DFT results

Ag2 Ba1 F6 Ni1 (P2₁/c, #14) was studied in r2SCAN+U (remark: without LO-TO splitting), where its highest zone-center phonon equals 445 cm⁻¹. Within r2SCAN+rVV10, Ca1 La2 Sr1 Te4 (P2/m, #10) is found to have a resistivity times mean free path along worst axis of 31.5 ×10⁻¹⁶ Ω m². Within r²SCAN, Ga1 Zr1 (I4₁/amd, #141) is found to have a mean on site force constant (Zr) of 143 N/m and a mean on site force constant (Ga) of 143 N/m. Within r²SCAN, a (221)-oriented surface of Be2 Te5 Zn3 (C2, #5) is found to have a surface energy of 0.36 J/m². Within r²SCAN, S5 Sr2 Te1 Zn1 (Cmc2₁, #36) is found to have a hole mass (along a) of 0.32 m_e, a hole mass (along c) of 0.56 m_e and a hole mass (along b) of 0.73 m_e. B1 Bi1 Pd3 (Pm3̄m, #221) was studied in HSE, where its calculated band gap equals 0.00 eV. Within GGA-PBEsol, P1 Pt5 Ti1 (P4/mmm, #123) is found to have a lowest optical phonon at the zone centre (negative if imaginary) of 72.25 cm⁻¹. Within r²SCAN, CaLu2Ru (P4/mmm) is found to have a calculated band gap of 0.00 eV.